Calculated properties

Calculations on Cs2TcCl2F4 (C2/m, no. 12) with r2SCAN+rVV10 yield an antiferromagnetic ordering temperature of 1.9 K, a MFA critical temperature T_c of 2.9 K, a T_CW of -3.4 K, a magnon energy bandwidth of 0.60 meV, a maximum spin-wave velocity of 0.42 km/s and a minimum spin-wave velocity of 0.17 km/s.
Calculations on SrIrSi (Cmce, no. 64) with r2SCAN meta-GGA yield an ε″ (interband, 3 eV) of 7.6 and an ε″ (interband, 5 eV) of 5.4.